intermetallic ZrMnIrSn (space group F-43m, No. 216), using the TiMnIrSn cell parameters | DFT (r2SCAN) (remark: doubtful) | largest atomic spin magnetic moment: 3.084 μ_B